HSE gives CoCu3 [I4/mmm] a cell volume of 97.57 Å³ and a number of formula units Z of 2.